Calculated properties

Calculations on monoclinic Co₃Ge₄ (space group C2/m) with r2SCAN yield a mean Ge–neighbor distance (5 nearest neighbors) of 2.418 Å.